DFT results

When triclinic tantalum diantimonide (space group P-1, #2) is calculated with r²SCAN, the cell volume is 136.7 Å³ and the number of atoms in the cell is 6.
We ran r²SCAN on tetragonal lithium zinc arsenide (space group P4/nmm, #129) and found that its cell volume (Z = 2) is 104.5 Å³.
When monoclinic Nd7O24Ru8Th (space group Pm, #6) is calculated with r²SCAN, the cell volume (40 atoms) is 489.2 Å³.
We ran HSE on tetragonal Mg4RbSb3 (space group P4/mmm, #123) and found that its cell volume is 251.3 Å³, its number of atoms in the cell is 8 and its volume per atom is 31.41 Å³.
We ran SOGGA on LaZn4 (space group Cmcm) and found that its cell volume is 371.3 Å³ and its number of formula units Z is 4.
When monoclinic CASN (space group Cm, #8) is calculated with r²SCAN, the cell volume (24 atoms) is 279.8 Å³.
We ran r2SCAN+U on CaCuSiO4·H2O (space group P21/c) and found that its cell volume is 420.4 Å³ and its number of atoms in the cell is 40.
When orthorhombic HgRbTe3Y (space group Cmcm, #63) is calculated with r2SCAN+rVV10, the cell volume is 836.4 Å³ and the number of formula units Z is 4.
We ran SCAN+rVV10 on trigonal C3SiTaTi (space group P3m1, #156) and found that its cell volume (Z = 1) is 74.37 Å³ and its volume per atom is 12.39 Å³.
When tetragonal Fe2NiPt (space group I4/mmm, #139) is calculated with GGA-PBEsol, the cell volume (Z = 2) is 97.03 Å³.
We ran SCAN on CsCl-type thallium(I) bromide and found that its cell volume (Z = 1) is 62.96 Å³.
When tetragonal GaMgPd6 (space group P4/mmm, #123) is calculated with r²SCAN, the cell volume (Z = 1) is 119.4 Å³.
We ran GGA-PBEsol on tetragonal BaO2Pb (space group P4/mmm, #123) and found that its cell volume (4 atoms) is 75.84 Å³.
When monoclinic S3SnTeZr (space group Cm, #8) is calculated with rev-vdW-DF2, the cell volume is 298.6 Å³ and the number of atoms in the cell is 12.
We ran r2SCAN+rVV10 on Tl2Mo2O7 (space group P-1) and found that its cell volume is 372.5 Å³ and its number of formula units Z is 2.
We ran SG4 on tetragonal Ge2N2S (space group I4/mmm, #139) and found that its cell volume is 157.0 Å³ and its number of atoms in the cell is 10.
We ran PET-OMat-S+D3(BJ) (machine-learned potential) on tetragonal As4Ga3In (space group P-4m2, #115) and found that its cell volume is 194.4 Å³ and its number of formula units Z is 1.
We ran r2SCAN+rVV10 on MgIn2S4 (space group Imma) and found that its cell volume is 616.3 Å³ and its number of formula units Z is 4.
When rhombohedral F6MgNi (space group R-3, #148) is calculated with r2SCAN+U, the cell volume (hexagonal axes) is 263.0 Å³, the number of formula units Z is 3 and the volume per atom is 10.96 Å³.
We ran HSE12s on ZrIrCuAl (space group F-43m) and found that its cell volume is 248.0 Å³, its number of formula units Z is 4 and its volume per atom is 15.50 Å³.
We ran r²SCAN on trigonal Cd4ClRbS4 (space group P3m1, #156) and found that its cell volume (Z = 1) is 270.6 Å³.
We ran r2SCANh on monoclinic GdOSi (space group C2/m, #12) and found that its cell volume is 213.5 Å³ and its number of atoms in the cell is 12.
We ran BEEF-vdW on tetragonal RuY3Zn2 (space group P4/mmm, #123) and found that its cell volume (6 atoms) is 132.1 Å³.
When monoclinic HfLu2O5 (space group C2/c, #15) is calculated with GGA-PBEsol, the cell volume is 429.5 Å³ and the number of atoms in the cell is 32.
When orthorhombic CrNi2 (space group Pnma, #62) is calculated with r²SCAN, the cell volume is 127.4 Å³ and the number of formula units Z is 4.
When ZrTiSe4 (space group P2/m) is calculated with vdW-DF-C09, the cell volume is 137.4 Å³ and the number of formula units Z is 1.
We ran HSE on Ca6PbN2Se (space group Fm-3m) and found that its cell volume is 903.6 Å³ and its number of formula units Z is 4.
When monoclinic CaCs2S2Se2Zn2 (space group C2/m, #12) is calculated with PBE0, the cell volume is 513.8 Å³ and the number of atoms in the cell is 18.
When tetragonal AlInSe4Tl2 (space group I-42m, #121) is calculated with r²SCAN, the cell volume (16 atoms) is 444.7 Å³ and the volume per atom is 27.79 Å³.
We ran r²SCAN on rhombohedral NaO3Ru (space group R-3c, #167) (remark: not the ground state) and found that its cell volume (hexagonal axes, Z = 6) is 324.0 Å³.
We ran GGA-PBEsol on KCa2Cd2As3 (space group R-3m) and found that its cell volume (hexagonal axes) is 685.3 Å³ and its number of formula units Z is 3.
When monoclinic tungsten dioxide is calculated with r2SCAN+D4, the cell volume (12 atoms) is 132.5 Å³ and the volume per atom is 11.04 Å³.